DFT results

- Cd2Hf2N [P-3m1, No. 164]: r2SCAN shear modulus of elasticity 72 GPa, Young's modulus 180 GPa
- ZrFeSi [Pnma]: r2SCAN shear modulus of elasticity 97.7 GPa, Young's modulus 241 GPa, ν 0.24, crystallographic density Dx 6.29 g/cc, bulk modulus 152 GPa, universal elastic anisotropy (AU) 0.51